Simulation summary

compound  functional  interfacial work of separation [J m⁻²]  shortest nearest-neighbour distance across the interface [angstrom]  work function of Ti3AlN minus that of NbSe2 [eV]
perovskite Ti3AlN(100)/hexagonal NbSe2(0001) stack  r2SCAN+rVV10  2.00  2.51  -1.76